Calculations on CsRbTeZn [#216] with WC yield a lowest optical phonon at the zone centre (negative if imaginary) of 46.21 cm⁻¹.